Formula & Space group & Case & Functional & Result \\
\hline
trigonal Al$_{2}$BP$_{2}$As & #156 & +1% (0001) biaxial strain & r2SCAN meta-GGA & strain normal to the (0001) plane -0.421 % \\
Fe13Si3 & Pm-3m & - & r2SCAN meta-GGA & field gradient Vzz (Si) -0.36 ×10²¹ V/m²; field gradient's asymmetry (Si) 0.00 \\